Simulation summary

Formula & Symmetry & Theory & Computed energy gap [eV] \\
\hline
NaGe(CO₃)(PO₄) & No. 11 & DFT-r2SCAN & 5.15 \\